Computed values

| Compound | Symmetry | Method | Atomic volume [Å³/atom] |
|---|---|---|---|
| Ra2LaAmO6 | I4/m | DFT (r2SCAN) | 17.9 |